Task: estimate the r2SCAN with HSE06's shift result for SiBCH glass (atomic ratio Si:B:C:H = 12:64:8:16, ρ = 2.343 g/cm³) (remark: a learned potential made the glass; this method failed a lab check: refractive index).
Answer: refractive index at 633 nm 3.301

Q: What does r2SCAN with HSE06's shift give for Zn0.46In0.39Zr0.15O1.34 glass (remark: a learned potential made the glass)?
A: The refractive index at 633 nm is 2.092.

Task: estimate the r2SCAN with HSE06's shift result for amorphous Sn69In19Ga12 oxide (remark: a learned potential made the glass).
Answer: refractive index at 633 nm 2.085

Q: What does r2SCAN with HSE06's shift give for Si0.59B0.23La0.18O1.79 glass (remark: a learned potential made the glass)?
A: The refractive index at 633 nm is 1.583.